[r²SCAN+rVV10] orthorhombic BaGdAgTe₂Se in Cmcm: conventional cell volume (Z = 4) = 727.0 Å³
[SevenNet-l3i5+D3(BJ) (machine-learned potential)] orthorhombic PbTiO₃ in Amm2: conventional cell volume (Z = 2) = 126.2 Å³
[r²SCAN+D3(BJ)-ATM] In5SnBi3Te in P1: conventional cell volume (10 atoms) = 372.5 Å³
[LDA] NaIn2I3 in Immm: conventional cell volume = 431.4 Å³, number of formula units Z = 2